Simulation summary

- S5 Ta1 Te3 W3 (Pm): LDA (remark: doubtful: it includes the strain energy of another functional's geometry) ΔE_f -0.7 eV atom⁻¹
- Co2P2O7 (P21/c): r2SCAN+U average phonon frequency of the Co atoms 189 cm⁻¹, average phonon frequency of the P atoms 646 cm⁻¹, average phonon frequency of the O atoms 523 cm⁻¹
- Ta1 Zn8 Zr3 (R3m): r2SCAN elastic stiffness constant C11 231 GPa, elastic stiffness constant C12 72.8 GPa, elastic stiffness constant C13 71.6 GPa, elastic stiffness constant C33 233 GPa, elastic stiffness constant C44 76.8 GPa, elastic stiffness constant C14 -0.7 GPa
- Ag2 Al1 Br6 Cl2 Ga1 (P1): HSEsol (remark: doubtful: it includes the strain energy of another functional's geometry) mixing enthalpy with respect to P1 AgGaClBr3 and P1 AgAlClBr3 -0.095 meV atom⁻¹
- ReRu on amorphous HfSiO4: r2SCAN (remark: a learned potential made the glass; this method failed a lab check: effective work function on HfO₂) gate electrode EWF 4.425 eV
- Zn5 Zr3 (Cmmm): r2SCAN 450 nm reflectance 52 %, 550 nm reflectance 52 %, 633 nm reflectance 52 %, 650 nm reflectance 52 %
- Cu2 Ge1 Sc2 Sn1 (P3m1): PET-OMAD-S (machine-learned potential) modulus of rigidity (Hill average) 64.47 GPa, E_Hill 158.7 GPa, elastic constant C11 193.1 GPa, elastic constant C12 80.34 GPa, elastic constant C13 47.58 GPa, elastic constant C33 158.9 GPa
- Hf1 In4 Ti3 (Pmma): r2SCAN atomic volume 20 A^3/atom